Within PET-OMat-S (machine-learned potential), Mn4Al3Ge [P4/mmm] (remark: doubtful: it relaxed to a cell whose proportions differ from the given one's by over 8%) is found to have a unit cell volume (8 atoms) of 101.1 Å³.
alpha-CsPbI3 [Pm-3m] was studied in PBEsol, where its unit cell volume equals 245.4 Å³ and its number of atoms in the cell equals 5.